compound & symmetry & case & method & remark & result & experiment \\
\hline
rhombohedral diarsenic tritelluride & - & - & r2SCAN+D4 & - & ρ_calc 6.20 g/cc; formation energy ΔEcp relative to the most competing phases 19 meV per atom & As2Te3 (monoclinic, C2/m): density 6.25 g/cm³ \\
cubic Ca2HgSn & Fm-3m, cubic & - & r²SCAN & - & ρ_calc 5.93 g/cc; formation energy ΔEcp relative to the most competing phases -45 meV per atom; cohesive energy Ec 2.71 eV/atom & - \\
monoclinic Si3O4 & P2, monoclinic & - & r²SCAN & - & ρ_calc 2.49 g/cc; formation energy ΔEcp relative to the most competing phases 73 meV per atom; cohesive energy Ec 6.14 eV/atom & - \\
a-Se83As17 & - & - & r2SCAN+rVV10 & a learned potential made the glass & volumetric mass density 4.292 g/cc; elastic modulus (E) 12.550 GPa; average coordination number Z 2.171; average bond length 2.388 Å; formation energy 0.041 eV/atom & - \\
monoclinic La8Sn3BiON2F & P21, monoclinic & - & r²SCAN & - & ρ_calc 6.17 g/cc; formation energy ΔEcp relative to the most competing phases 98 meV per atom; cohesive energy Ec 5.21 eV/atom & - \\
a-Zr58N34Pd8 & - & - & r²SCAN & a learned potential made the glass & volumetric mass density 6.845 g/cc; average coordination number Z 10.087; average bond length 2.824 Å; formation energy -1.176 eV/atom & - \\
orthorhombic sodium metatantalate & Pnma, orthorhombic & non-spin-polarized & r²SCAN & - & ρ_calc 7.15 g/cc; cohesive energy Ec 6.41 eV/atom & NaTaO3 (perovskite type, Pnma): density 7.119 g/cm³ (X-ray cell volume) \\
orthorhombic ordered FeGa0.25Al0.75 & Pmmm, orthorhombic & - & r²SCAN & - & ρ_calc 6.08 g/cc; formation energy ΔEcp relative to the most competing phases -6 meV per atom; cohesive energy Ec 4.26 eV/atom; DOS at EF 0.22 per eV per atom & - \\
tetragonal ErSc2Ga4 & I4/mmm, tetragonal & - & PBEsol & - & ρ_calc 6.534 g/cc; average nearest-neighbour interatomic distance 2.729 Å; lattice parameter along the a axis 6.750 Å; cell parameter along the c axis 5.979 Å; ⟨d⟩ from the Sc site to its 10 NNs 2.892 Å & - \\
1T-titanium disulphide & - & - & r2SCAN+rVV10 & - & ρ_calc 3.21 g/cc; formation energy ΔEcp relative to the most competing phases -28 meV per atom; cohesive energy Ec 5.20 eV/atom & density 3.22 g/cm³ (hexagonal), cohesive energy 4.94 eV per atom (heats of formation) \\
monoclinic MgCdHgZnTe4 & Pm, monoclinic & - & HSE06 & - & ρ_calc 5.696 g/cc; average nearest-neighbour interatomic distance 2.740 Å; lattice parameter along the a axis 6.415 Å; b-axis length 4.551 Å; cell parameter along the c axis 9.119 Å; conventional unit cell angle β 90.01 ° & - \\
orthorhombic La2Ni3 & Cmce, orthorhombic & - & r²SCAN & - & ρ_calc 7.95 g/cc; cohesive energy Ec 4.63 eV/atom; DOS at EF 0.841 per eV per atom & - \\
BiNb6S8 & P-3 & - & r²SCAN & - & ρ_calc 6.21 g/cc & - \\
monoclinic BaNi2Cl6 & P21/m, monoclinic & - & r2SCAN+U & - & ρ_calc 3.56 g/cc; formation energy ΔEcp relative to the most competing phases 61 meV per atom & - \\
Al3BC3 & P63cm & - & r²SCAN & - & ρ_calc 2.66 g/cc; formation energy ΔEcp relative to the most competing phases -31 meV per atom; cohesive energy Ec 5.91 eV/atom & Al3BC3 (phase not stated): density 2.58 g/cm³ (ceramic) \\
orthorhombic ZrO(NO2)2 & Imm2, orthorhombic & - & r2SCAN+rVV10 & - & ρ_calc 3.03 g/cc; formation energy ΔEcp relative to the most competing phases 280 meV per atom; cohesive energy Ec 5.01 eV/atom & - \\